First-principles data

Y$_{3}$Rh$_{2}$PdSn$_{3}$ (space group P$\bar{6}$2m) / r2SCAN meta-GGA / resistivity times mean free path along worst axis: 36.8 ×10⁻¹⁶ Ω m²
B4C (space group Cm), S on C's site, site 2a at 0.2 0 0.99, in the growth that favours it most / r²SCAN with HSE06 band edges / formation energy with Fermi level in mid gap: 5.35 eV
Cr$_{3}$OsO$_{6}$F$_{2}$ (space group P2$_{1}$2$_{1}$2) / r²SCAN+rVV10 / formation energy: -2.2 eV/atom
P-6m2 NbN(10-10) on Ia-3d Y3Al5O12(110) / r²SCAN+rVV10 with HSE06 band edges (remark: this method failed a lab check: a barrier's change between two metals on one substrate) / electron barrier: 3.03 eV / hole barrier: 3.22 eV
Y$_{2}$Zn$_{5}$Al$_{3}$ (space group Ibam) / r2SCAN meta-GGA / formation energy: -0.4 eV/atom
La$_{2}$AsTe (space group Cmme) / r2SCAN meta-GGA / density of states within about 0.4 eV of the Fermi level: 0.451 states/eV per atom / shear modulus (Hill average): 34.95 GPa / Young's modulus (Hill average): 88.46 GPa / Poisson's ratio (Hill average): 0.266 / longitudinal speed of sound in a polycrystal: 4.191 km/s / transverse speed of sound in a polycrystal: 2.368 km/s
Sr$_{2}$CdSn$_{3}$ (space group Cm) / DFT (PBEsol) / phonon-limited resistivity at 300 K: 89 μΩ cm
YScCu4 (space group F-43m) / r2SCAN meta-GGA / colour CIELAB (L*): 77 / colour CIELAB (a*): 2 / colour CIELAB (b*): 0.00 / colour CIELAB (C*): 2